Calculated properties

monoclinic Ti(PO4)F (space group C2/c), 600 K by r²SCAN → lattice thermal conductivity (a) 5.0 W/(m K), lattice thermal conductivity (b) 2.0 W/(m K), lattice thermal conductivity (c) 4.3 W/(m K)
rhombohedral CoPt3O8 (space group R-3m), 300 K by r²SCAN+rVV10 → lattice thermal conductivity (a) 140 W/(m K), lattice thermal conductivity (b) 140 W/(m K), lattice thermal conductivity (c) 5.1 W/(m K)
Gd2GeB2O8 (space group Pbcn), at 300 K by r²SCAN → lattice thermal conductivity (a) 7.0 W/(m K), lattice thermal conductivity (b) 6.4 W/(m K), lattice thermal conductivity (c) 4.3 W/(m K)
monoclinic BaSnS2 (space group P2_1/c), 300 K by r²SCAN+rVV10 → lattice thermal conductivity 1.3 W/(m K), isotopically pure lattice thermal conductivity 1.3 W/(m K), lattice thermal conductivity in 100 nm grains 1.1 W/(m K), lattice thermal diffusivity 0.97 mm²/s, isochoric heat capacity 1.36 MJ/(m³ K), heat capacity weighted anharmonic linewidth percent of frequency 2.3
monoclinic BaWTeO5F2 (space group P2_1/c), 300 K by r²SCAN → lattice thermal conductivity 1.1 W/(m K), isotopically pure lattice thermal conductivity 1.1 W/(m K), lattice thermal conductivity in 100 nm grains 0.99 W/(m K), lattice thermal diffusivity 0.50 mm²/s, isochoric heat capacity 2.15 MJ/(m³ K), heat capacity weighted anharmonic linewidth percent of frequency 4.1
open-framework Si (Si24) (space group Cmcm), at 300 K by r²SCAN → lattice thermal conductivity (a) 96 W/(m K), lattice thermal conductivity (b) 53 W/(m K), lattice thermal conductivity (c) 62 W/(m K); vs measured: Si (diamond cubic, Fd-3m): thermal conductivity = 150 W/(m K) (300 K); Si (diamond, Fd-3m): thermal conductivity = 148 W/(m K)
monoclinic BaPt4As6 (space group C2/c), 300 K by r²SCAN → lattice thermal conductivity 9.1 W/(m K), isotopically pure lattice thermal conductivity 9.1 W/(m K), lattice thermal conductivity in 100 nm grains 4.6 W/(m K), lattice thermal diffusivity 4.7 mm²/s, isochoric heat capacity 1.94 MJ/(m³ K), heat capacity weighted anharmonic linewidth percent of frequency 0.45
orthorhombic Y2S3 (space group Pnma), 300 K by r²SCAN → lattice thermal conductivity 3.7 W/(m K), isotopically pure lattice thermal conductivity 3.7 W/(m K), lattice thermal conductivity in 100 nm grains 2.8 W/(m K), lattice thermal diffusivity 2.1 mm²/s, isochoric heat capacity 1.76 MJ/(m³ K), heat capacity weighted anharmonic linewidth percent of frequency 1.6